Computed values

* Ti2N2Se in P63/mmc: SevenNet-l3i5 (machine-learned potential) unit cell volume 130.2 Å³, number of formula units Z 2, volume per atom 13.02 Å³
* NaLi5(CO3)3 in P31: HSE unit cell volume (Z = 3) 526.5 Å³
* Sn2GeSi in R3m: DFT-LDA unit cell volume (hexagonal axes) 325.6 Å³, number of formula units Z 3, volume per atom 27.13 Å³
* MgFe<sub>2</sub>O<sub>4</sub> in Imma, no. 74: r²SCAN0 unit cell volume 288.1 Å³, number of formula units Z 4, volume per atom 10.29 Å³
* BaMg<sub>2</sub>Sb<sub>2</sub> in I4/mmm, no. 139: GGA-PBEsol unit cell volume 297.5 Å³, number of atoms in the cell 10
* ordered RuGe<sub>0.25</sub>Si<sub>0.75</sub> in R3, no. 146: GGA-PBE unit cell volume (hexagonal axes) 328.7 Å³, number of atoms in the cell 24
* Ba<sub>2</sub>Mo<sub>2</sub>F<sub>11</sub> in P3<sub>2</sub>, no. 145: r²SCAN+U unit cell volume (Z = 3) 738.0 Å³
* LaIrSn in P-62m, no. 189: r²SCAN unit cell volume (9 atoms) 207.5 Å³